Simulation summary

According to r2SCAN meta-GGA, monoclinic Ti$_6$NS$_2$ (space group C2/m) has an average QTAIM atomic volume of Ti of 12.2 Å3, an average QTAIM atomic volume of N of 11.5 Å3 and an average QTAIM atomic volume of S of 18.8 Å3.
At the r2SCAN+rVV10 level, orthorhombic Ba$_4$HgI$_5$ (barium mercury iodide) (space group Immm) shows an average QTAIM atomic volume of Ba of 30.9 Å3, an average QTAIM atomic volume of Hg of 57.2 Å3 and an average QTAIM atomic volume of I of 56.0 Å3.
At the r2SCAN meta-GGA level, monoclinic CaTa$_4$O$_8$ (calcium tantalum oxide) (space group Cm) shows an average QTAIM atomic volume of Ca of 11.4 Å3, an average QTAIM atomic volume of Ta of 12.1 Å3 and an average QTAIM atomic volume of O of 12.3 Å3.
According to r2SCAN+rVV10, rhombohedral Pb$_4$Bi$_2$Te$_7$ (lead bismuth telluride) (space group R$\bar{3}$m) has an average QTAIM atomic volume of Pb of 27.4 Å3, an average QTAIM atomic volume of Bi of 27.9 Å3 and an average QTAIM atomic volume of Te of 40.5 Å3.
According to r2SCAN meta-GGA, trigonal Ta-Mo-Fe compound TaMo$_3$Fe$_8$ (space group P3m1) has an average QTAIM atomic volume of Ta of 14.7 Å3, an average QTAIM atomic volume of Mo of 16.0 Å3 and an average QTAIM atomic volume of Fe of 11.9 Å3.
According to r2SCAN meta-GGA, rhombohedral LaAg$_3$F$_{12}$ (lanthanum silver fluoride) (space group R$\bar{3}$c) has an average QTAIM atomic volume of Ag of 14.6 Å3, an average QTAIM atomic volume of La of 17.5 Å3 and an average QTAIM atomic volume of F of 12.9 Å3.
According to r2SCAN+rVV10, monoclinic YSc$_3$Te$_6$ (yttrium scandium telluride) (space group P2$_1$/m) has an average QTAIM atomic volume of Y of 16.4 Å3, an average QTAIM atomic volume of Sc of 12.0 Å3 and an average QTAIM atomic volume of Te of 39.6 Å3.
At the r2SCAN+rVV10 level, trigonal Rb$_3$KAu$_6$S$_5$ (rubidium potassium gold sulfide) (space group P31m) shows an average QTAIM atomic volume of Rb of 26.7 Å3, an average QTAIM atomic volume of K of 23.7 Å3, an average QTAIM atomic volume of Au of 29.9 Å3 and an average QTAIM atomic volume of S of 28.1 Å3.
According to r2SCAN+rVV10, Dy5C2Br9 (space group P21/c) has an average QTAIM atomic volume of Dy of 16.0 Å3, an average QTAIM atomic volume of C of 14.8 Å3 and an average QTAIM atomic volume of Br of 37.1 Å3.
At the r2SCAN+rVV10 level, orthorhombic NaCuPuTe$_3$ (sodium copper plutonium telluride) (space group Cmcm) shows an average QTAIM atomic volume of Na of 10.7 Å3, an average QTAIM atomic volume of Cu of 16.0 Å3, an average QTAIM atomic volume of Pu of 21.4 Å3 and an average QTAIM atomic volume of Te of 41.9 Å3.
According to r2SCAN meta-GGA, rhombohedral BaCd(SeO$_4$)$_2$ (space group R$\bar{3}$) has an average QTAIM atomic volume of Ba of 24.1 Å3, an average QTAIM atomic volume of Cd of 14.3 Å3, an average QTAIM atomic volume of Se of 8.2 Å3 and an average QTAIM atomic volume of O of 15.1 Å3.
At the r2SCAN+U level, orthorhombic FeZr$_2$F$_{11}$ (iron zirconium fluoride) (space group Ibam) shows an average QTAIM atomic volume of Fe of 7.8 Å3, an average QTAIM atomic volume of Zr of 9.8 Å3 and an average QTAIM atomic volume of F of 14.3 Å3.